| crystal | symmetry | case | method | result |
|---|---|---|---|---|
| YGaSi | Imma | - | DFT (r2SCAN) | rigidity modulus 60.0 GPa; Young's modulus E 147 GPa; Poisson's ratio 0.23; ρ 5.22 g/cm³; inverse volume compressibility 86.6 GPa; universal anisotropy index A^U 0.27 |
| YZnAsO | R$\bar{3}$m | - | DFT (r2SCAN) | formation energy per atom -2.04 eV atom⁻¹ |
| skutterudite BaRu$_{4}$Sb$_{12}$ | - | - | DFT (r2SCAN) | orientation-averaged linear CTE (100 K) 6.4 10⁻⁶/K; orientation-averaged linear CTE (200 K) 8.6 10⁻⁶/K; orientation-averaged linear CTE (300 K) 9.1 10⁻⁶/K; orientation-averaged linear CTE (400 K) 9.3 10⁻⁶/K; orientation-averaged linear CTE (500 K) 9.5 10⁻⁶/K; orientation-averaged linear CTE (700 K) 9.7 10⁻⁶/K |
| HfNb$_{2}$Pd | P4mm | - | DFT (r2SCAN) | abs. cross section per particle volume (small sphere in water, 400–700 nm) 13 μm²/μm³; abs. cross section per particle volume (small sphere in water, 700–1350 nm) 3.6 μm²/μm³ |
| Au2MoS4 | P-1 | - | r²SCAN+rVV10 | V/N 20.6 Å³ per atom |
| Rb$_{2}$Ni$_{3}$F$_{8}$ | C2/m | - | r²SCAN+U | V$_{zz}$(Rb) -8.75 ×10²¹ V/m²; rubidium electric field gradient (EFG) asymmetry parameter 0.36; absolute value of the nuclear quadrupole coupling constant of rubidium 28.3 MHz; maximum rubidium nuclear quadrupole resonance (NQR) frequency 14.4 MHz |
| SrGeOSe$_{2}$ | P2$_{1}$2$_{1}$2$_{1}$ | (001) facet, outermost layer Se, subsurface Sr | DFT (r2SCAN) | position of filled surface states above the valence band edge 0.13 eV; tensile surface stress τ averaged over in-plane directions 0.3 N/m |
| HfRhCa2O6 | P21/c | 300 K | DFT (r2SCAN) | lattice thermal conductivity along the a axis within a single 100 nm grain 3.6 W/mK; b-axis lattice thermal conductivity of a single 100 nm grain 3.6 W/mK; intragrain lattice thermal conductivity along c for a grain size of 100 nm 3.8 W/mK |
| SrMnPtO$_{6}$ | P312 | at 300 kelvin | DFT (r2SCAN) | median group speed of heat-carrying modes in the direction of poorest heat conduction 1.6 km/s; median lifetime of heat-carrying phonons along the direction of lowest thermal conductivity 12 ps |
| CaP$_{2}$N$_{4}$ | Cc | at 300 kelvin | DFT (r2SCAN) | lattice thermal conductivity along the a axis within a single 100 nm grain 4.5 W/mK; b-axis lattice thermal conductivity of a single 100 nm grain 3.9 W/mK; intragrain lattice thermal conductivity along c for a grain size of 100 nm 5.8 W/mK |
| Ta$_{2}$Mo$_{3}$ | P4/mmm | - | DFT (r2SCAN) | rigidity modulus 95.2 GPa; Young's modulus E 253 GPa; Poisson's ratio 0.33; ρ 13.1 g/cm³; inverse volume compressibility 248 GPa; universal anisotropy index A^U 0.39 |
| VWNi$_{6}$ | P4/mmm | - | DFT (r2SCAN) | ρ 10.83 g/cm³; signed distance to the hull of all other phases (positive above) 11 meV atom⁻¹; cohesive energy E$_{c}$ 5.20 eV atom⁻¹; total density of states (TDOS) at E$_{F}$ 0.54 per eV per atom |
| Hf4GaGe | I422 | - | DFT (r2SCAN) | plasma frequency ω$_{p}$ 3.6 eV; rms electron speed at E$_{F}$ 0.40 ×10⁶ m/s; sum of the spin-up and spin-down DOS at the Fermi energy 0.61 per eV per atom; λ$_{ep}$ 0.34; electron-phonon coupling parameter for transport 0.36; median phonon energy weighted by α_tr²F(ω)/ω 13 meV |
| La6Zn7 | R-3m | - | DFT (r2SCAN) | average volume of lanthanum atoms by Bader partitioning 27.0 Å3; average volume of zinc atoms by Bader partitioning 21.4 Å3 |
| Ni$_{3}$VTe$_{4}$ | P$\bar{4}$3m | - | DFT (r2SCAN) | occupation n_5p per Te atom 4.3; barycentre of the filled part of the Te 5p band referenced to the Fermi energy -3.41 eV |
| V$_{3}$Ir$_{5}$ | Amm2 | - | DFT (r2SCAN) | plasma frequency 3.26 eV; v$_{F}$,rms 3.27 ×10⁵ m/s; ρ$_{0}$ × λ 16.6 ×10⁻¹⁶ Ω m²; lowest free-carrier plasma energy 2.78 eV; largest principal plasma frequency 3.69 eV; figure of merit ρλ along the optimal transport axis 12.5 ×10⁻¹⁶ Ω m² |